Calculated properties

GGA-PBEsol gives FeCoS₂ (R3̄m) (remark: another spin order may be lower) a total moment μ_tot of 3.13 μB per formula unit.
GGA-PBE predicts that Fe3Al2Si4 (Cmcm) has a magnetic moment per formula unit of 0.00 μB.
GGA-PBEsol predicts that La₂SnS₅ (Pbam) has a net moment m per formula unit of 0.00 μ_B.
r²SCAN+rVV10 predicts that Ba₆Sb₃O (Cmc2₁) (remark: the magnetic order is undecided) has a magnetic moment per formula unit of 0.88 μB.